First-principles data

Within r²SCAN+rVV10 with HSE06 band edges, a WSe₂/HfNBr heterobilayer (remark: this method failed a lab check: barrier for holes) is found to have a valence band lineup (bottom layer measured from the top layer) of -1.77 eV.